Calculated properties

Compound, Space group, Functional, Remark, ΔH_mix relative to AsOF (P21) and SbOF (P21) [meV atom⁻¹]
AsF₂O₂Sb, "P1, #1", r2SCAN50, doubtful: it includes the strain energy of another functional's geometry, -15.50